Simulation summary

We ran r2SCAN+rVV10 and r2SCAN on ordered YAgTe1.5S0.5 (Cm, #8) and found that its max. longitudinal piezo coefficient e is 0.30 C m⁻², its max. longitudinal piezo coefficient d is 4.8 pC/N, its largest shear piezoelectric strain coefficient is 10.3 pC/N, its absolute hydrostatic piezoelectric constant dh is 1.9 pC/N, its largest longitudinal piezoelectric voltage constant is 27.0 mV m/N and its (k_t²)_max is 0.6 %. When the (110) face of S1 Sb2 Te2 (Pnma, #62) (Te-terminated, with Te, Sb and Sb beneath) is calculated with r2SCAN+rVV10, the shift of the outer Te atoms toward the vacuum, relative to the slab midplane is 0.07 Å. When Ag1 Au2 La4 Pd1 (R-3m, #166) is calculated with DFT-r2SCAN, the λ at the reflectance dip is 700 nm and the dip reflectivity R_dip is 50 %. When Mn1 Pt4 (I4/m, #87) is calculated with DFT-r2SCAN, the main component Vzz of the EFG tensor at Mn is 0.49 ×10²¹ V/m², the EFG asymmetry parameter η at the Mn site is 0.39, the absolute value of the nuclear quadrupole coupling constant of manganese is 3.91 MHz and the highest zero-field quadrupole resonance frequency of the Mn nuclei is 1.14 MHz.